DFT results

LaBaSbO5 [P2_1] by DFT-r2SCAN => conventional cell volume (Z = 6) 732.0 Å³, volume per atom 15.25 Å³
Cs2SnBrCl3I2 [Fmm2] by DFT-HSE06 => volume of the conventional unit cell (Z = 4) 1414 Å³
AuSrO2 [R-3m] by r2SCAN+D3(BJ)-ATM => cell volume V (hexagonal axes) 236.2 Å³, number of formula units Z 3
AgGa3 [P4/mmm] by DFT-HSE06 => unit cell volume 71.18 Å³, number of formula units Z 1
hexagonal CdTe by SevenNet-0 (machine-learned potential) => unit-cell volume (Z = 2) 145.7 Å³
AgClF [P2_1/c] by DFT-HSE06 => unit-cell volume 326.3 Å³, number of formula units Z 4
InSbSe [P3m1] by r2SCAN+rVV10 => cell volume V 189.0 Å³, number of atoms in the cell 6
Na4In4AsP3 [P1] by DFT-HSE06 => conventional cell volume 308.4 Å³, number of formula units Z 1
Pd4Os3 [C2/m] by DFT-PBEsol => unit-cell volume (Z = 2) 198.9 Å³, volume per atom 14.21 Å³
Nb2Ti3N5 [I4/mmm] by DFT-PBEsol => cell volume (Z = 2) 196.5 Å³
perovskite HfCaS3 by r2SCANh => cell volume (Z = 4) 436.8 Å³
Zn3Be3Se4Te2 [P3m1] by PET-OMAD-S (machine-learned potential) => cell volume 257.0 Å³, number of atoms in the cell 12
cubic Laves phase Pt2Gd by PET-OMat (a learned potential that was trained on PBE), at its own relaxed structure and not DFT's => unit cell volume (24 atoms) 461.0 Å³
PtNb [P4/mmm] by DFT-r2SCAN => volume of the conventional unit cell 32.30 Å³, number of atoms in the cell 2
AuNiIrBa [R3m] by DFT (LDA) => cell volume (hexagonal axes) 262.6 Å³, number of atoms in the cell 12
EuIrSn2 [Cmcm] by DFT-r2SCAN => unit-cell volume (16 atoms) 370.7 Å³
SrSi [Pnma] by r2SCAN+rVV10 => cell volume 218.2 Å³, number of formula units Z 4
SnBi2Se2Te2 [I-4m2] by DFT-PBEsol => cell volume V 430.4 Å³, number of atoms in the cell 14, volume per atom 30.74 Å³
Ru2CoO4 [Fd-3m] by DFT-PBEsol (remark: doubtful) => cell volume V (Z = 8) 578.0 Å³, volume per atom 10.32 Å³
MoNbN2 [P-3m1] by DFT-r2SCAN => conventional cell volume 41.60 Å³, number of formula units Z 1
Hf3SSe3Te2 [Cm] by r2SCAN+D3(BJ) => volume of the conventional unit cell (18 atoms) 481.4 Å³, volume per atom 26.74 Å³
hcp Zn by DFT-PBEsol (remark: doubtful: the k-mesh, or the interpolation on it, may be too coarse) => conventional cell volume 28.02 Å³, number of atoms in the cell 2, volume per atom 14.01 Å³
SnO2 [P4_2/nmc] by BEEF-vdW => volume of the unit cell 72.40 Å³, number of atoms in the cell 6, volume per atom 12.07 Å³
GaS [R3m] by PBE+D3(BJ) => volume of the conventional unit cell (hexagonal axes, Z = 6) 256.7 Å³
WCaBa2O6 [R-3] by DFT-r2SCAN => unit cell volume (hexagonal axes) 444.9 Å³, number of formula units Z 3
In4HgPd5 [R-3m] by DFT-PBEsol => cell volume (hexagonal axes, 30 atoms) 512.7 Å³, volume per atom 17.09 Å³
ZnSiO3 ilmenite by vdW-DF2 => unit cell volume (hexagonal axes, 30 atoms) 295.1 Å³, volume per atom 9.836 Å³
ZnCrP2O7 [P-1] by r2SCAN+U => unit cell volume 244.4 Å³, number of atoms in the cell 22
CdPbI4 [P3m1] by PET-OMAD-S+D3(BJ) (machine-learned potential) => cell volume (Z = 1) 208.1 Å³
Sr19O18(O2)2 [P4/mmm] by DFT-r2SCAN => volume of the unit cell (41 atoms) 710.9 Å³
Sn3Si4C3 [Cm] by SG4 => volume of the conventional unit cell 322.4 Å³, number of atoms in the cell 20, volume per atom 16.12 Å³
CoLaSi [P4/nmm] by DFT-r2SCAN => volume of the unit cell 121.3 Å³, number of atoms in the cell 6, volume per atom 20.22 Å³